DFT (PBEsol) run on Ti4V20W11Ag5 in P4/mmm finished: total magnetic moment = 0.00 μB per formula unit
DFT (r2SCAN) run on V6CoRh5 in Immm finished: magnetic moment = 0.86 μB per formula unit
DFT (PBEsol) run on cubic FrSm63 in Fm-3m (remark: 4f moments left out) finished: net magnetic moment = 0.00 μB per formula unit
r2SCAN+rVV10 run on hexagonal KCo2In9 in P6/mmm (remark: the magnetic order is undecided) finished: net moment = 0.00 μB/formula unit
DFT (r2SCAN) run on Pt3Sc4GeO14 in R-3m finished: total magnetic moment = 0.00 μB per formula unit
rVV10 run on orthorhombic BiMn2O5 in Pbam (remark: in its own antiferromagnetic order) finished: total spin moment = 0.00 μB/formula unit
r2SCAN+rVV10 run on tetragonal LiTlSnTe2 in P4/nmm finished: magnetic moment = 0.00 μB per formula unit
PBE+U run on cubic Gd12Ni6Pb in Im-3 (remark: another spin order may be lower) finished: magnetic moment per formula unit = 88.45 μB
vdW-DF-C09 run on FeMoPPb in Pm (remark: another spin order may be lower) finished: total magnetic moment per formula unit = 0.92 μB
DFT (r2SCAN) run on trigonal Li2CuGa3 in P3m1 finished: total magnetic moment = 0.00 μB per formula unit
rev-vdW-DF2 run on trigonal Ti2VS2Se4 in P3m1 (remark: another spin order may be lower) finished: magnetic moment = 0.97 μB/formula unit
DFT (r2SCAN) run on cubic Ti8C7 in Fm-3m finished: magnetic moment per formula unit = 0.00 μB
r2SCAN+U run on orthorhombic V3W2O12 in Pbcn finished: net moment per formula unit = 3.00 μB
DFT (PBE) run on tetragonal MnFePd3Ni3 in P4mm (remark: another spin order may be lower) finished: net moment = 9.54 μB/formula unit
r2SCANh run on uvarovite (Ca3Cr2Si3O12) (remark: in its own antiferromagnetic order) finished: magnetic moment = 0.00 μB per formula unit
r2SCAN+rVV10 run on rhombohedral ZnSeO3 in R-3 finished: magnetic moment = 0.00 μB/formula unit
r2SCAN+D4 run on monoclinic Li2BiO2(OH) in P2_1/m finished: magnetic moment = 0.00 μB per formula unit
DFT (r2SCAN) run on MnFe4Hg in P4/nmm finished: magnetic moment per formula unit = 14.49 μB
DFT (r2SCAN) run on rhombohedral Y2TiO2N2 in R3m finished: net magnetic moment = 0.00 μB per formula unit
optB86b-vdW run on tetragonal TlBiOF2 in P4/nmm finished: net magnetic moment = 0.00 μB/formula unit
DFT (r2SCAN) run on tetragonal CoNi3Cu4 in P4mm (remark: another spin order may be lower) finished: net moment per formula unit = 3.55 μB
DFT (r2SCAN) run on tetragonal FePt9Al2 in P4/mmm finished: magnetic moment = 0.00 μB per formula unit
DFT (PBEsol) run on cubic LiPt7 in Fm-3m finished: total magnetic moment = 0.00 μB per formula unit
PBE+U run on Co3AlF12 in Im-3m (remark: another spin order may be lower) finished: net moment = 12.0 μB/formula unit
DFT (r2SCAN) run on LiTh2AlSi2 in Imm2 finished: magnetic moment = 0.00 μB/formula unit
DFT (r2SCAN) run on BaCoO2 in C2 finished: magnetic moment per formula unit = 0.00 μB
r2SCAN+rVV10 run on monoclinic Tl2LaCeSe4 in P2/m finished: total spin moment = 1.00 μB per formula unit
DFT (r2SCAN) run on DyAsO4 in I41/amd (remark: 4f moments left out) finished: net magnetic moment = 0.00 μB/formula unit
DFT (r2SCAN) run on monoclinic Ra2BaTeO6 in Pc finished: total magnetic moment = 0.00 μB per formula unit
DFT (r2SCAN) run on cubic Ca2SiSe4 in Fd-3m finished: magnetic moment = 0.00 μB per formula unit
r2SCAN+rVV10 run on trigonal Mn2PdBi2 in P3m1 finished: total spin moment = 3.86 μB/formula unit
HSE06+D3 run on rhombohedral GaSeBr in R3m finished: magnetic moment = 0.00 μB/formula unit